r²SCAN predicts that TaGeAs (P4/nmm) has a volume of the conventional unit cell of 101.6 Å³ and a number of formula units Z of 2.